- rhombohedral LiAuBr2 [R-3m]: DFT-r2SCAN unit-cell volume (hexagonal axes, 12 atoms) 313.1 Å³, volume per atom 26.09 Å³
- orthorhombic LaSeCl [Pmmn]: r²SCAN+rVV10+SOC unit-cell volume 175.9 Å³, number of atoms in the cell 6
- BaMg4Pb2Si [P4/mmm]: HSE12 unit-cell volume 215.7 Å³, number of atoms in the cell 8
- Co9Te16 [P2/m]: DFT-r2SCAN unit-cell volume (Z = 1) 558.5 Å³
- monoclinic Ba2Ir2Al7Cd [P2/m]: PET-MAD-S 1.6 (machine-learned potential) unit-cell volume 264.9 Å³, number of formula units Z 1, volume per atom 22.08 Å³
- half-Heusler NaCdAs: rSCAN unit-cell volume 281.0 Å³, number of atoms in the cell 12
- monoclinic InAl2BAs4 [Cm]: DFT-PBEsol unit-cell volume (16 atoms) 346.0 Å³, volume per atom 21.62 Å³
- monoclinic LaAu3InAl [P2/m]: PET-OMat-S (machine-learned potential) unit-cell volume (6 atoms) 129.2 Å³
- Zn4CdIn3Ga4 [I4mm]: r²SCAN+D3(BJ)-ATM unit-cell volume (Z = 2) 455.8 Å³
- orthorhombic TiMoSi4 [F222]: DFT-HSE06 unit-cell volume 325.1 Å³, number of formula units Z 4, volume per atom 13.55 Å³
- PbCd3Te4 [Cm]: r²SCANh unit-cell volume 573.1 Å³, number of atoms in the cell 16, volume per atom 35.82 Å³
- Mo2O3 [R-3c]: DFT-r2SCAN unit-cell volume (hexagonal axes, Z = 6) 313.5 Å³
- orthorhombic ordered Cs0.5Li0.5BiSe2 [Cmcm]: r²SCAN+rVV10 unit-cell volume 934.7 Å³, number of atoms in the cell 32
- Mn2Ga2Ge [P-3m1]: DFT-r2SCAN unit-cell volume (Z = 1) 76.26 Å³
- LaNbSe4 [C2/c]: DFT-r2SCAN unit-cell volume (Z = 4) 645.0 Å³
- tetragonal Pd3Au [I4/mmm]: EAM (force field) unit-cell volume (8 atoms) 122.2 Å³
- calcite-type ScBO3: RPBE unit-cell volume (hexagonal axes) 316.0 Å³, number of formula units Z 6
- LiZnSb [F-43m]: r²SCAN+rVV10 unit-cell volume 240.8 Å³, number of formula units Z 4
- tetragonal Ba3CaSe4 [P4/mmm]: DFT-r2SCAN unit-cell volume 275.2 Å³, number of formula units Z 1
- orthorhombic LaZn3Ge [Fmm2]: MACE-MPA-0 (machine-learned potential) unit-cell volume 398.0 Å³, number of formula units Z 4, volume per atom 19.90 Å³
- tetragonal NiAgAl2 [P4/mmm]: DFT-r2SCAN unit-cell volume 55.68 Å³, number of atoms in the cell 4
- rhombohedral KNa2YBr6 [R3]: PET-MAD-S 1.6 (machine-learned potential) unit-cell volume (hexagonal axes) 997.8 Å³, number of atoms in the cell 30, volume per atom 33.26 Å³
- monoclinic ordered Cs0.5K0.5AsO3 [P21]: DFT-r2SCAN unit-cell volume (20 atoms) 390.4 Å³, volume per atom 19.52 Å³
- tetragonal Ca3Sc2O6 [I4/mmm]: DFT-PBEsol unit-cell volume 296.8 Å³, number of atoms in the cell 22
- orthorhombic Ga3P2As [C222]: GFN1-xTB (tight binding) unit-cell volume (24 atoms) 550.5 Å³
- monoclinic In11Mo12SbO48 [C2/m]: r²SCAN+U unit-cell volume 1734 Å³, number of atoms in the cell 144
- GdCu8Cd3GaGe3Te4Se12 [Cm]: r²SCANh unit-cell volume (64 atoms) 1564 Å³
- cubic K2VNbO6 [Fm-3m]: DFT-PBE unit-cell volume (40 atoms) 483.5 Å³
- tetragonal LiCu2SbS4 [I-42m]: DFT-HSE06 unit-cell volume 326.6 Å³, number of atoms in the cell 16
- tetragonal Sr3Al2O6 [I4/mmm]: rigid-ion Morse (force field) unit-cell volume 287.1 Å³, number of formula units Z 2
- monoclinic YSb5O14 [P21]: DFT-r2SCAN unit-cell volume (Z = 2) 480.0 Å³
- monoclinic AuAg2Te2 [C2/m]: PET-MAD-S 1.6 (machine-learned potential) unit-cell volume 495.9 Å³, number of formula units Z 4